First-principles data

formula	space group	system	method	valence band maximum below the vacuum level [eV]
NaSbO2	Pca21	(010) surface	r2SCAN+rVV10	5.74